{"compound": "monoclinic NiPt5", "space_group": "C2/m", "method": "r²SCAN", "states at the Fermi level per eV per atom of its element (Ni 3d)": 0.55, "states at the Fermi level per eV per atom of its element (Pt 5d)": 0.90}